Task: estimate the MACE-MPA-0 (machine-learned potential) result for MgSr2Zn in P4/mmm, No. 123.
Answer: volume of the conventional unit cell 133.2 Å³ and number of atoms in the cell 4

Task: estimate the rVV10 result for MoSTe in P3m1, No. 156.
Answer: cell volume V (Z = 4) 266.8 Å³

Q: What does PBEsol give for CaSe2 in C2/c?
A: The volume of the conventional unit cell (12 atoms) is 298.4 Å³ and the volume per atom is 24.86 Å³.

Q: What does r²SCAN+rVV10 give for NbSi in Pnma, No. 62?
A: The volume of the conventional unit cell is 122.2 Å³, the number of atoms in the cell is 8 and the volume per atom is 15.28 Å³.

Task: estimate the r2SCAN result for EuKO3Pd in C2/m, No. 12.
Answer: unit cell volume (Z = 4) 365.3 Å³

Task: estimate the BEEF-vdW result for CdPd in P4/mmm, No. 123.
Answer: volume of the conventional unit cell 35.98 Å³ and number of atoms in the cell 2

Q: What does PBEsol give for AlAs2Ga in P3m1, No. 156?
A: The unit cell volume is 273.8 Å³ and the number of atoms in the cell is 12.

Task: estimate the PBEsol result for Ca2NO3Ta in Cmcm, No. 63.
Answer: cell volume V 377.2 Å³ and number of formula units Z 4

Q: What does MACE-MPA-0 (machine-learned potential) give for AgCuGa2O4 in P-6m2, No. 187?
A: The unit cell volume (8 atoms) is 96.10 Å³.

Q: What does r2SCAN give for Co4Fe3Ti in P4/mmm, No. 123?
A: The unit-cell volume (Z = 1) is 95.20 Å³ and the volume per atom is 11.90 Å³.

Task: estimate the PBEsol result for Cu2InGaO4 in C2/m.
Answer: conventional cell volume (16 atoms) 196.1 Å³

Q: What does PBEsol give for LiO6SbZr2 in C2/m, No. 12?
A: The volume of the unit cell is 647.6 Å³ and the number of atoms in the cell is 40.